DFT results

According to GGA-PBE, NiZnInAs [P3m1] has a unit-cell volume of 72.54 Å³, a number of atoms in the cell of 4 and a volume per atom of 18.13 Å³.
At the GGA-PBE level, hexagonal K3Bi [P6_3/mmc] shows a unit-cell volume (8 atoms) of 347.3 Å³.
According to r²SCAN, rock-salt SnSe [Fm-3m] has a unit-cell volume (Z = 4) of 217.8 Å³.
According to MS0, Nb2Cr3Ru [R-3m] has a unit-cell volume (hexagonal axes) of 251.2 Å³ and a number of atoms in the cell of 18.
According to HSE12s, Y3NiTe [P21/m] has a unit-cell volume (Z = 2) of 261.7 Å³.
According to DFT-LDA, alpha′-Ag3In [Pm-3m] has a unit-cell volume (4 atoms) of 68.42 Å³ and a volume per atom of 17.11 Å³.
At the GGA-PBEsol level, Nb3Co3N [Fd-3m] shows a unit-cell volume (Z = 16) of 1376 Å³.
According to optB86b-vdW, Zr3AgAl3Si2 [P-62m] has a unit-cell volume of 155.8 Å³ and a number of formula units Z of 1.
At the r²SCAN level, CdHgS2 [P-4m2] shows a unit-cell volume of 103.2 Å³ and a number of formula units Z of 1.
According to SevenNet-l3i5+D3(BJ) (machine-learned potential), Ge3PO4F3 [P1] (remark: doubtful) has a unit-cell volume of 174.7 Å³ and a number of formula units Z of 1.
At the HSE level, Be3Cd3Se2Te4 [P3m1] shows a unit-cell volume (12 atoms) of 319.7 Å³.
At the r²SCAN level, Ni2PtSi [I4/mcm] shows a unit-cell volume of 191.2 Å³, a number of formula units Z of 4 and a volume per atom of 11.95 Å³.
At the PET-OMAD-S (machine-learned potential) level, GaAl [C2/m] shows a unit-cell volume (8 atoms) of 133.6 Å³.
At the MACE-MPA-0+D3(BJ) (machine-learned potential) level, CH3Cl3Sn [Pnma] shows a unit-cell volume of 667.3 Å³ and a number of atoms in the cell of 32.
According to optB88-vdW, Lu4CS2 [Cmmm] has a unit-cell volume of 289.0 Å³, a number of atoms in the cell of 14 and a volume per atom of 20.64 Å³.
At the r²SCAN+D4 level, I3Cl [P-1] shows a unit-cell volume of 317.4 Å³ and a number of formula units Z of 2.
According to GGA-PBE, NaCu2NbS4 [Ama2] has a unit-cell volume (32 atoms) of 797.4 Å³ and a volume per atom of 24.92 Å³.
At the r²SCAN+rVV10 level, WO2F2 [Cmcm] shows a unit-cell volume of 248.8 Å³ and a number of formula units Z of 4.
At the r²SCAN+rVV10 level, W7S22 [P1] shows a unit-cell volume of 633.1 Å³ and a number of atoms in the cell of 29.
According to GFN1-xTB (tight binding), InGa2As3 [Imm2] has a unit-cell volume of 292.9 Å³ and a number of atoms in the cell of 12.
At the r²SCAN level, Ti3SbN [Pm-3m] shows a unit-cell volume of 74.10 Å³ and a number of atoms in the cell of 5.
At the r²SCAN level, V3Ni5Pt4 [I4/mmm] shows a unit-cell volume of 303.8 Å³ and a number of formula units Z of 2.
According to SevenNet-0 (machine-learned potential), FeSi2 [P4_2/mnm] has a unit-cell volume of 91.77 Å³ and a number of formula units Z of 2.
At the CHGNet 0.3.0 (machine-learned potential) level, NiCu2Zn [P4/mmm] shows a unit-cell volume (4 atoms) of 47.86 Å³.